First-principles data

Task: estimate the PET-OMAD-S (machine-learned potential) result for ordered Ge$_{0.1}$Si$_{0.9}$ [R3m].
Answer: conventional cell volume (hexagonal axes) 607.9 Å³ and number of atoms in the cell 30

Task: estimate the GGA-PBEsol result for Pd7AuAl8 [Cm].
Answer: conventional cell volume (Z = 2) 490.5 Å³

Task: estimate the MACE-MPA-0 (machine-learned potential) result for KCsAsH [P3m1].
Answer: conventional cell volume 141.1 Å³ and number of atoms in the cell 4

Task: estimate the GGA-PBEsol result for Al$_{4}$Cu [Ccce].
Answer: conventional cell volume (20 atoms) 331.0 Å³

Task: estimate the HSE result for HfBaSe$_{3}$ [Amm2].
Answer: conventional cell volume 281.6 Å³ and number of atoms in the cell 10

Task: estimate the r2SCAN+rVV10+SOC result for CdGe2As2 [R-3m].
Answer: conventional cell volume (hexagonal axes, 15 atoms) 310.5 Å³

Q: What does r²SCAN give for InKTe$_{2}$ [I4/mcm]?
A: The conventional cell volume is 563.2 Å³ and the number of atoms in the cell is 16.

Task: estimate the PET-OMat-S (machine-learned potential) result for Co$_{2}$Nb$_{2}$GeSi [Pmc2$_{1}$].
Answer: conventional cell volume 166.7 Å³ and number of formula units Z 2

Q: What does HISS give for BiSn$_{2}$SbSe$_{5}$ [Cm]?
A: The conventional cell volume is 534.0 Å³ and the number of atoms in the cell is 18.

Task: estimate the r²SCAN result for In$_{4}$N$_{3}$P [Cm].
Answer: conventional cell volume (16 atoms) 285.4 Å³

Task: estimate the GGA-PBEsol result for BiSF [P6$_{3}$mc].
Answer: conventional cell volume 127.3 Å³ and number of formula units Z 2

Task: estimate the r²SCAN result for CuFeSr$_{2}$O$_{6}$ [R$\bar{3}$] (remark: doubtful).
Answer: conventional cell volume (hexagonal axes, Z = 3) 335.9 Å³ and volume per atom 11.20 Å³

Q: What does EAM (force field) give for Ni2Cu5 [R-3m]?
A: The conventional cell volume (hexagonal axes) is 243.7 Å³ and the number of atoms in the cell is 21.

Q: What does SevenNet-l3i5 (machine-learned potential) give for W$_{2}$TaB$_{4}$ [Immm]?
A: The conventional cell volume (Z = 2) is 138.8 Å³ and the volume per atom is 9.916 Å³.

Q: What does GGA-PBEsol give for GaInTi$_{2}$ [P4/mmm]?
A: The conventional cell volume is 67.09 Å³ and the number of formula units Z is 1.

Q: What does r²SCAN give for Ga$_{3}$Ta$_{5}$B [P6$_{3}$/mcm]?
A: The conventional cell volume is 274.9 Å³ and the number of atoms in the cell is 18.

Q: What does GGA-PBEsol give for PbIn$_{2}$SrCl$_{6}$ [R3]?
A: The conventional cell volume (hexagonal axes, 30 atoms) is 977.6 Å³ and the volume per atom is 32.59 Å³.

Task: estimate the MACE-MPA-0 (machine-learned potential) result for MoB [P$\bar{6}$m2].
Answer: conventional cell volume 22.63 Å³ and number of atoms in the cell 2

Task: estimate the GGA-PBEsol result for AlTa [P$\bar{6}$m2].
Answer: conventional cell volume 33.74 Å³, number of formula units Z 1 and volume per atom 16.87 Å³

Task: estimate the DFT-LDA result for La$_{3}$N$_{2}$S [C2/m].
Answer: conventional cell volume (Z = 2) 239.5 Å³

Q: What does PET-OMat-S (machine-learned potential) give for AlBNAs [R3m]?
A: The conventional cell volume (hexagonal axes, 12 atoms) is 152.1 Å³.

Task: estimate the PET-MAD-S 1.6 (machine-learned potential) result for CuGe$_{4}$Se$_{2}$Te$_{3}$ [Cm].
Answer: conventional cell volume 491.8 Å³ and number of formula units Z 2

Task: estimate the WC result for GaPO4 [I-4].
Answer: conventional cell volume 183.2 Å³, number of formula units Z 2 and volume per atom 15.27 Å³

Task: estimate the GGA-PBE result for CuIrEu [Imma].
Answer: conventional cell volume 216.2 Å³ and number of atoms in the cell 12